KTe2Se6 [R-3m, no. 166] | LDA | volume of the unit cell (hexagonal axes): 1738 Å³ | number of formula units Z: 6
PtCu2Au2 [I4/mmm, no. 139] | r2SCAN | volume of the unit cell: 146.8 Å³ | number of formula units Z: 2
Li3Ho3Bi4 [I-43d, no. 220] | PBE | volume of the unit cell (40 atoms): 979.2 Å³ | volume per atom: 24.48 Å³
Cr3Al [P4/mmm, no. 123] | r2SCAN | volume of the unit cell (Z = 1): 53.40 Å³ | volume per atom: 13.35 Å³
NaCaLaSb2 [P3m1] | r2SCAN | volume of the unit cell: 168.9 Å³ | number of atoms in the cell: 5
NaCl-type CaSe | r2SCAN | volume of the unit cell: 209.9 Å³ | number of atoms in the cell: 8
TiNbWAl [P4mm, no. 99] | PBEsol | volume of the unit cell (4 atoms): 64.53 Å³
Al4NP2Sb [P-4m2, no. 115] | PBEsol | volume of the unit cell: 151.5 Å³ | number of formula units Z: 1 | volume per atom: 18.94 Å³
NiGaO2 [P21/m, no. 11] | r2SCAN | volume of the unit cell (8 atoms): 86.48 Å³ | volume per atom: 10.81 Å³
GeSi3C4 [Pmc21, no. 26] | HSE06 | volume of the unit cell: 170.6 Å³ | number of formula units Z: 2
CaV2O6 [C2/m, no. 12] | optPBE-vdW | volume of the unit cell: 259.0 Å³ | number of formula units Z: 2
GeSiO4 [Fmmm, no. 69] | PBE | volume of the unit cell (48 atoms): 947.5 Å³ | volume per atom: 19.74 Å³
RbNbO3 [P4mm, no. 99] | PBE | volume of the unit cell (5 atoms): 84.59 Å³ | volume per atom: 16.92 Å³
MgZnO2 [P3m1] | PBEsol | volume of the unit cell: 47.43 Å³ | number of formula units Z: 1
HoCuPF [P4/nmm, no. 129] | r2SCAN | volume of the unit cell (8 atoms): 114.6 Å³
ScRhCoSi2 [C2, no. 5] | SevenNet-0 (machine-learned potential) | volume of the unit cell: 442.9 Å³ | number of atoms in the cell: 30
SrMg2Bi2 [I4/mmm, no. 139] | PBEsol+D3 | volume of the unit cell: 299.2 Å³ | number of formula units Z: 2 | volume per atom: 29.92 Å³
NaBiF4 [P3, no. 143] | r2SCAN | volume of the unit cell (18 atoms): 236.0 Å³ | volume per atom: 13.11 Å³
Zr3HfAl2C2 [P-3m1] | SevenNet-l3i5 (machine-learned potential) | volume of the unit cell (16 atoms): 278.0 Å³ | volume per atom: 17.37 Å³
WMo6 [R-3m] | r2SCAN | volume of the unit cell (hexagonal axes, 21 atoms): 329.3 Å³
Co2SiO4 [Fd-3m, no. 227] | PET-OMat-S (machine-learned potential) | volume of the unit cell: 550.5 Å³ | number of atoms in the cell: 56
TaV2Cr4Mo [Pmmm] | N12 | volume of the unit cell: 103.3 Å³ | number of formula units Z: 1
SrGe2S5 [Fd-3m] | r2SCAN+rVV10 | volume of the unit cell (Z = 16): 3155 Å³ | volume per atom: 24.65 Å³
Ta2Sn [I4/mmm, no. 139] | PET-OMAD-S (machine-learned potential) | volume of the unit cell: 111.7 Å³ | number of formula units Z: 2